Calculated properties

DFT-r2SCAN predicts that Fe3Co5 in Amm2 has a magnetic moment of 2.3 μB/atom.
dielectric-dependent PBE0 gives a-Zn0.6B0.4O1.2 deposited on 4H-SiC (remark: a learned potential made the glass) a calculated insulator gap of 5.81 eV.
DFT-r2SCAN gives an YF3(10-11) slab in P-3c1 (terminated by 2 F, with F beneath) a surface energy of 0.9 J/m2.
DFT-r2SCAN predicts that La8Cu2Ag in C2/m (biaxially strained by -2.4% in the (010) plane) has a volume of 30 Å³/atom.